{"compound": "Mg6AuSn2", "space_group": "Immm, No. 71", "method": "DFT-r2SCAN", "energy above hull [meV/atom]": 58, "cohesive energy [eV/atom]": 2.53, "states at Fermi level [per eV per atom]": 0.41, "unenhanced Sommerfeld coefficient [mJ/(mol K²)]": 8.73, "density [g/cm³]": 4.36, "formation energy with spin-orbit coupling [eV/atom]": -0.301}
{"compound": "CsCu2NiBr8", "space_group": "C2/m, No. 12", "method": "r2SCAN+U+rVV10", "energy above hull [meV/atom]": 130, "states at Fermi level [per eV per atom]": 0.33, "unenhanced Sommerfeld coefficient [mJ/(mol K²)]": 9.4, "density [g/cm³]": 4.32}
{"compound": "Y2MgAg6", "space_group": "C2/m, No. 12", "method": "DFT-r2SCAN", "energy above hull [meV/atom]": 69, "cohesive energy [eV/atom]": 3.22, "states at Fermi level [per eV per atom]": 0.49, "unenhanced Sommerfeld coefficient [mJ/(mol K²)]": 10.35, "density [g/cm³]": 7.69}
{"compound": "KMnHfS3", "space_group": "Cmcm, No. 63", "method": "DFT-r2SCAN", "energy above hull [meV/atom]": 34, "cohesive energy [eV/atom]": 4.73, "states at Fermi level [per eV per atom]": 0.21, "unenhanced Sommerfeld coefficient [mJ/(mol K²)]": 3.00, "density [g/cm³]": 4.61, "formation energy with spin-orbit coupling [eV/atom]": -1.512}
{"compound": "Nb2VFe", "space_group": "P4/mmm, No. 123", "method": "DFT-r2SCAN", "energy above hull [meV/atom]": 81, "cohesive energy [eV/atom]": 5.53, "states at Fermi level [per eV per atom]": 0.76, "unenhanced Sommerfeld coefficient [mJ/(mol K²)]": 7.20, "density [g/cm³]": 8.04}
{"compound": "ZrNb2Al", "space_group": "Cmcm, No. 63", "method": "DFT-r2SCAN", "energy above hull [meV/atom]": 65, "cohesive energy [eV/atom]": 5.76, "states at Fermi level [per eV per atom]": 1.02, "unenhanced Sommerfeld coefficient [mJ/(mol K²)]": 9.64, "density [g/cm³]": 6.63}
{"compound": "TiRh3In2", "space_group": "P4/mmm", "method": "DFT-r2SCAN", "energy above hull [meV/atom]": 22, "cohesive energy [eV/atom]": 4.97, "states at Fermi level [per eV per atom]": 0.41, "unenhanced Sommerfeld coefficient [mJ/(mol K²)]": 5.76, "density [g/cm³]": 10.17}
{"compound": "Au5Bi2Sb2", "space_group": "C2/m", "method": "r2SCAN+rVV10", "energy above hull [meV/atom]": 89, "cohesive energy [eV/atom]": 3.24, "states at Fermi level [per eV per atom]": 0.36, "unenhanced Sommerfeld coefficient [mJ/(mol K²)]": 7.56, "density [g/cm³]": 12.5, "formation energy with spin-orbit coupling [eV/atom]": 0.089}
{"compound": "La7Co4InGe12", "space_group": "P4/m, No. 83", "method": "DFT-r2SCAN", "energy above hull [meV/atom]": 78, "cohesive energy [eV/atom]": 4.61, "states at Fermi level [per eV per atom]": 0.41, "unenhanced Sommerfeld coefficient [mJ/(mol K²)]": 23.5, "density [g/cm³]": 7.23}
{"compound": "CaPd4In2Sn", "space_group": "R-3m", "method": "DFT-r2SCAN", "energy above hull [meV/atom]": 75, "cohesive energy [eV/atom]": 3.93, "states at Fermi level [per eV per atom]": 0.34, "unenhanced Sommerfeld coefficient [mJ/(mol K²)]": 6.32, "density [g/cm³]": 9.17, "formation energy with spin-orbit coupling [eV/atom]": -0.603}
{"compound": "LiAlSbS4", "space_group": "Imma, No. 74", "method": "DFT-r2SCAN", "energy above hull [meV/atom]": 70, "cohesive energy [eV/atom]": 3.67, "states at Fermi level [per eV per atom]": 0.24, "unenhanced Sommerfeld coefficient [mJ/(mol K²)]": 3.99, "density [g/cm³]": 3.33, "formation energy with spin-orbit coupling [eV/atom]": -0.878}
{"compound": "Y12Cu5Al", "space_group": "Immm, No. 71", "method": "DFT-r2SCAN", "energy above hull [meV/atom]": 13, "cohesive energy [eV/atom]": 4.21, "states at Fermi level [per eV per atom]": 0.78, "unenhanced Sommerfeld coefficient [mJ/(mol K²)]": 32.9, "density [g/cm³]": 5.07}